DFT results

[HSE06] KGaH₄ [Pnma], Vac_H, crystallographic site 8d, x/a = 0.08, y/b = 0.02, z/c = 0.82 (remark: further charges may be stable): (0/+) defect level above the top of the valence band = 4.03 eV, (0/+) defect level below the bottom of the conduction band = 2.21 eV, (-/0) defect level above the top of the valence band = 4.33 eV, (-/0) defect level below the bottom of the conduction band = 1.91 eV
[HSE06] orthorhombic BaGe₂, Hᵢ: (-/+) defect level above the top of the valence band = 0.60 eV, (-/+) defect level below the bottom of the conduction band = 0.39 eV
[HSE06] In₆TeO₁₂ [R3̄], Vac_Te (remark: further charges may be stable): (3+/4+) defect level above the top of the valence band = 1.12 eV, (3+/4+) defect level below the bottom of the conduction band = 1.75 eV, (0/3+) defect level above the top of the valence band = 1.81 eV, (0/3+) defect level below the bottom of the conduction band = 1.06 eV, (-/0) defect level above the top of the valence band = 2.07 eV, (-/0) defect level below the bottom of the conduction band = 0.80 eV
[r2SCAN with HSE06 band edges] GaAl₂P₃ [Cc], Si_Ga: (0/+) defect level above the top of the valence band = 2.24 eV, (0/+) defect level below the bottom of the conduction band = 0.05 eV
[HSE06] Y4Zr3O12 [P-1], Al on Zr's site, site 1a at 0 0 0 (remark: further charges may be stable): (-/+) defect level above the top of the valence band = 1.37 eV, (-/+) defect level below the bottom of the conduction band = 4.45 eV
[HSE06] Zn₂Si₂AsP₃ [C2], Vac_As: (0/+) defect level above the top of the valence band = 0.69 eV, (0/+) defect level below the bottom of the conduction band = 1.21 eV, (-/0) defect level above the top of the valence band = 1.15 eV, (-/0) defect level below the bottom of the conduction band = 0.75 eV
[HSE06] BeGeN₂ [I4̄2d], N_Ge: (0/+) defect level above the top of the valence band = 2.20 eV, (0/+) defect level below the bottom of the conduction band = 2.26 eV, (-/0) defect level above the top of the valence band = 3.16 eV, (-/0) defect level below the bottom of the conduction band = 1.30 eV, (2-/-) defect level above the top of the valence band = 3.58 eV, (2-/-) defect level below the bottom of the conduction band = 0.88 eV
[r2SCAN+rVV10 with HSE06 band edges] Y₃BiSe₆ [P2₁/m], Vac_Se, reduced coordinates (0.38, 0.25, 0.53), position 2e (remark: further charges may be stable): (0/2+) defect level above the top of the valence band = 1.08 eV, (0/2+) defect level below the bottom of the conduction band = 1.07 eV
[HSE06] haidingerite (CaHAsO₄·H₂O), Cl_O, crystallographic site 8d, x/a = 0.11, y/b = 0.01, z/c = 0.66: (-/+) defect level above the top of the valence band = 4.04 eV, (-/+) defect level below the bottom of the conduction band = 2.24 eV
[HSE06] Ge₄Se₃S [P1̄], Vac_S: (0/2+) defect level above the top of the valence band = 0.51 eV, (0/2+) defect level below the bottom of the conduction band = 0.95 eV, (-/0) defect level above the top of the valence band = 0.92 eV, (-/0) defect level below the bottom of the conduction band = 0.55 eV, (2-/-) defect level above the top of the valence band = 0.97 eV, (2-/-) defect level below the bottom of the conduction band = 0.50 eV
[r²SCAN] alpha-CaF₂, Hᵢ: (-/+) defect level above the top of the valence band = 4.86 eV
[HSE06] Ga₄TiO₈ [C2/m], Ga_Ti (remark: further charges may be stable): (-/+) defect level above the top of the valence band = 0.85 eV, (-/+) defect level below the bottom of the conduction band = 3.41 eV
[r2SCAN with HSE06 band edges] ErPO₄ [I4₁/amd], S_O (remark: further charges may be stable; 4f levels left out): (2+/4+) defect level above the top of the valence band = 0.01 eV, (2+/4+) defect level below the bottom of the conduction band = 8.08 eV
[r2SCAN with HSE06 band edges] Sr₂BiScO₆ [P2₁/c], Hᵢ (remark: further charges may be stable): (-/+) defect level above the top of the valence band = 2.93 eV, (-/+) defect level below the bottom of the conduction band = 0.78 eV
[r²SCAN] zinc-blende SiC, (B_Si + Vac_Si) complex (remark: B_Si–v_Si(+1) can rearrange into a lower defect; B_Si–v_Si(0) can rearrange into a lower defect; B_Si–v_Si can rearrange into a lower defect; at or just beyond a band edge in HSE06): (0/+) defect level above the top of the valence band = -0.16 eV
[HSE06] CsAgCl2 [Cmcm], Cl vacancy, site 4c at 0 0.72 0.25: (-/+) defect level above the top of the valence band = 2.00 eV, (-/+) defect level below the bottom of the conduction band = 1.79 eV
[r2SCAN with HSE06 band edges] MgAs₄ [P4₁2₁2], Vac_As, 8b site (0.02, 0.9, 0.13) (remark: further charges may be stable): (-/+) defect level above the top of the valence band = 0.86 eV, (-/+) defect level below the bottom of the conduction band = 0.61 eV
[r2SCAN+rVV10 with HSE06 band edges] InSb₂S₄Cl [C2/m], O_Cl: (-/0) defect level above the top of the valence band = 0.01 eV, (-/0) defect level below the bottom of the conduction band = 2.19 eV
[HSE06] Mg3N2 [Ia-3], N vacancy, site 8a at 0 0 0: (2+/3+) defect level above the top of the valence band = 0.23 eV, (2+/3+) defect level below the bottom of the conduction band = 2.52 eV, (+/2+) defect level above the top of the valence band = 0.93 eV, (+/2+) defect level below the bottom of the conduction band = 1.83 eV, (0/+) defect level above the top of the valence band = 2.72 eV, (0/+) defect level below the bottom of the conduction band = 0.03 eV
[r2SCAN with HSE06 band edges] CrVO4-type InPO₄, Inᵢ (remark: further charges may be stable): (+/3+) defect level above the top of the valence band = 3.06 eV, (+/3+) defect level below the bottom of the conduction band = 1.40 eV
[HSE06] MgTa2Ir3Sb3 [Cc], Ta vacancy, site 4a at 0.0 0.42 0.01 (remark: further charges may be stable): (2-/-) defect level above the top of the valence band = 0.67 eV, (2-/-) defect level below the bottom of the conduction band = 0.85 eV, (3-/2-) defect level above the top of the valence band = 0.76 eV, (3-/2-) defect level below the bottom of the conduction band = 0.76 eV
[DD-RSH-CAM] ZnP₂S₆ [C2/c], S_Zn: (0/4+) defect level above the top of the valence band = 0.27 eV, (0/4+) defect level below the bottom of the conduction band = 3.32 eV, (-/0) defect level above the top of the valence band = 2.27 eV, (-/0) defect level below the bottom of the conduction band = 1.32 eV, (2-/-) defect level above the top of the valence band = 2.66 eV, (2-/-) defect level below the bottom of the conduction band = 0.94 eV
[HSE06] AgCuS [Pnma], Mg on Cu's site (remark: further charges may be stable): (-/+) defect level above the top of the valence band = 1.09 eV, (-/+) defect level below the bottom of the conduction band = 0.13 eV
[r2SCAN+rVV10 with HSE06 band edges] Mg₃HgTe₄ [P4̄3m], Te_Hg (remark: further charges may be stable): (+/2+) defect level above the top of the valence band = 0.40 eV, (+/2+) defect level below the bottom of the conduction band = 1.59 eV, (0/+) defect level above the top of the valence band = 0.71 eV, (0/+) defect level below the bottom of the conduction band = 1.27 eV, (2-/0) defect level above the top of the valence band = 1.71 eV, (2-/0) defect level below the bottom of the conduction band = 0.27 eV